DFT results

We ran PET-OMat-S (machine-learned potential) on SnIn₃Cu₂Ag₂ [Pmm2] and found that its unit cell volume is 162.3 Å³ and its number of atoms in the cell is 8. When Pd3Tl2Se2 [R-3m] is calculated with DFT (r2SCAN), the conventional cell volume (hexagonal axes, Z = 3) is 447.0 Å³. We ran PET-OMat-S (machine-learned potential) on cubic perovskite KGeI₃ and found that its cell volume (5 atoms) is 211.3 Å³. We ran DFT (r2SCAN) on CuSe₂ [Pa3̄] and found that its cell volume V is 230.6 Å³ and its number of formula units Z is 4. When Y₂SrTe₄ [Pnma] is calculated with r²SCAN+rVV10, the cell volume is 955.1 Å³ and the number of atoms in the cell is 28. We ran DFT (r2SCAN) on Al₂MoNbTi [P1̄] and found that its volume of the unit cell (10 atoms) is 161.2 Å³. We ran DFT (r2SCAN) on Y3Co4 [Immm] and found that its unit cell volume is 270.8 Å³ and its number of formula units Z is 2. We ran DFT-PBEsol on AgKO [I4/mmm] and found that its cell volume (24 atoms) is 518.9 Å³. We ran DFT (LDA) on In2NP [P-6m2] and found that its unit cell volume is 92.94 Å³ and its number of formula units Z is 1. We ran DFT (r2SCAN) on Zn [P3̄m1] and found that its conventional cell volume is 73.25 Å³ and its number of atoms in the cell is 5. When CeNa₃Cs₄F₁₂ [Im3̄m] is calculated with DFT (r2SCAN), the unit cell volume (40 atoms) is 746.4 Å³ and the volume per atom is 18.66 Å³. When HfZrVSe6 [P3m1] is calculated with PBE+D3(BJ), the conventional cell volume is 199.8 Å³ and the number of formula units Z is 1. We ran MACE-MPA-0 (machine-learned potential) on ordered InP₀.₂₅As₀.₅Sb₀.₂₅ [Pmm2] and found that its volume of the unit cell is 242.2 Å³, its number of atoms in the cell is 8 and its volume per atom is 30.27 Å³. When SiC [Cm] is calculated with non-SCC DFTB (tight binding) (remark: doubtful: it relaxed to a cell whose proportions differ from the given one's by over 8%), the volume of the conventional unit cell is 199.7 Å³, the number of formula units Z is 8 and the volume per atom is 12.48 Å³. When Sn₄NiCoPd [P1] is calculated with DFT-PBEsol, the cell volume is 128.1 Å³, the number of formula units Z is 1 and the volume per atom is 18.30 Å³. When Al₃V₇ [I4/m] is calculated with DFT (r2SCAN), the volume of the unit cell is 572.4 Å³ and the number of atoms in the cell is 40. When V₃ScRb₂F₁₂ [R3̄m] is calculated with r²SCAN+U, the conventional cell volume (hexagonal axes) is 879.7 Å³ and the number of formula units Z is 3. We ran DFT-PBE on TiZrSrBaO₆ [F4̄3m] and found that its volume of the unit cell is 553.2 Å³ and its number of formula units Z is 4. When WCdRa₂O₆ [Fm3̄m] is calculated with r²SCANh, the unit cell volume (40 atoms) is 600.8 Å³. We ran r²SCAN+D4 on Sn₇Ru₃ [Im3̄m] and found that its unit cell volume is 822.0 Å³, its number of formula units Z is 4 and its volume per atom is 20.55 Å³. We ran DFT-PBEsol on SnAg₂BaS₃Se [P1] and found that its cell volume (8 atoms) is 199.9 Å³. We ran AM05 on LuNbO4 [P-4m2] and found that its conventional cell volume is 66.51 Å³, its number of atoms in the cell is 6 and its volume per atom is 11.08 Å³. When SnCuO₂ [Pm] is calculated with rev-vdW-DF2, the cell volume V is 55.44 Å³ and the number of formula units Z is 1. When MnFePdNi [P4mm] is calculated with PET-OMat-S (machine-learned potential), the cell volume V (4 atoms) is 52.26 Å³ and the volume per atom is 13.06 Å³. When In₂AgNiPd [P3m1] is calculated with DFT-PBEsol, the unit cell volume (Z = 1) is 88.51 Å³. When CdSb2 [I4122] is calculated with TPSS, the unit cell volume (12 atoms) is 384.0 Å³ and the volume per atom is 32.00 Å³. We ran PET-OMat-S (machine-learned potential) on Ti₂YN₃ [P3̄m1] and found that its volume of the unit cell is 66.18 Å³ and its number of atoms in the cell is 6. When TiNbSi2As2 [P4mm] is calculated with DFT-PBEsol, the cell volume V is 93.44 Å³ and the number of atoms in the cell is 6. We ran DFT-PBEsol on HgMnF₂ [C2/m] and found that its cell volume (Z = 2) is 149.6 Å³. When NaIn [R-3m] is calculated with DFT-PBE, the volume of the conventional unit cell (hexagonal axes) is 167.2 Å³, the number of formula units Z is 3 and the volume per atom is 27.86 Å³. We ran DFT-PBEsol on Mg₃Sb₂P₄ [P4̄3m] and found that its cell volume V is 226.8 Å³, its number of formula units Z is 1 and its volume per atom is 25.20 Å³. We ran DFT-PBEsol on CoCuLaGe₂ [I4̄m2] and found that its cell volume (Z = 2) is 171.8 Å³.